DFT results

## Al7Au2N7 [#156]
r2SCAN results
optical transmission window width above the lowest-energy plasmon: 0.00 eV
width of the photon-energy range with indefinite permittivity: 0.33 eV
C* (CIE L*C*h): 13
CIE L*: 57
CIE a*: 2
colour coordinate b*: -13